Computed values

compound, space group, method, result
Ti3GeO8, P-4m2, HSE, cell volume 133.3 Å³; number of atoms in the cell 12; volume per atom 11.11 Å³
Rb2MnV2O7, P4_2/mnm, r2SCAN+U, cell volume (Z = 4) 873.1 Å³
K4PbO4, P-1, MACE-MPA-0 (machine-learned potential), cell volume 396.3 Å³; number of formula units Z 2; volume per atom 22.02 Å³
tungsten disilicide, Fm-3m, SevenNet-0 (machine-learned potential), cell volume 202.9 Å³; number of atoms in the cell 12
Nd3Ni13B2, P6/mmm, HSEsol, cell volume 229.7 Å³; number of formula units Z 1; volume per atom 12.76 Å³
MgBe2ZnS4, P-42m, SevenNet-0 (machine-learned potential), cell volume 143.2 Å³; number of formula units Z 1; volume per atom 17.90 Å³
BaSr3Sb2O, I4mm, r²SCAN, cell volume 449.3 Å³; number of atoms in the cell 14
MgZnIn4N4F4, F-43m, SevenNet-0 (machine-learned potential), cell volume (56 atoms) 819.3 Å³; volume per atom 14.63 Å³
Rb2CrMoCl6, C2/c, r2SCAN+U+rVV10, cell volume 1095 Å³; number of formula units Z 4
Ca2Ir3PtSn4, P-4m2, r²SCAN, cell volume 215.0 Å³; number of formula units Z 1; volume per atom 21.50 Å³
NaCrP2S6, P2_1/c, r²SCAN, cell volume (Z = 4) 919.2 Å³
C4H10O, P1, SevenNet-l3i5+D3(BJ) (machine-learned potential), cell volume 227.0 Å³; number of atoms in the cell 30; volume per atom 7.567 Å³
RuSiO5, C2/m, r2SCAN+U, cell volume 804.7 Å³; number of formula units Z 8; volume per atom 14.37 Å³
stishovite (silicon dioxide), -, non-SCC DFTB (tight binding), cell volume (Z = 2) 44.88 Å³
Hg3ZnS3Se, Pm, r²SCAN, cell volume 200.3 Å³; number of formula units Z 1
ZnGe2SnO5, P3m1, rev-vdW-DF2, cell volume (Z = 1) 134.5 Å³
stannous tungstate, I4_1/a, r2SCAN+rVV10, cell volume (Z = 4) 338.9 Å³; volume per atom 14.12 Å³
alpha-rhombohedral boron, -, DFT-LDA, cell volume (hexagonal axes) 251.1 Å³; number of atoms in the cell 36
yttrium bismuthide, Pm-3m, r²SCAN, cell volume (Z = 1) 58.60 Å³
LaAgZn2, Fm-3m, MACE-MPA-0 (machine-learned potential), cell volume (16 atoms) 345.3 Å³; volume per atom 21.58 Å³
AuNi3In, C2/m, GGA-PBEsol, cell volume (Z = 4) 272.8 Å³
Ba2LaO3F, P4/nmm, HSE, cell volume (14 atoms) 290.4 Å³
silver indium telluride, I-42d, DFT-LDA, cell volume (16 atoms) 505.2 Å³; volume per atom 31.58 Å³
C11H24Cl6Al2Te2, P-1, HSE06+D3, cell volume (90 atoms) 1203 Å³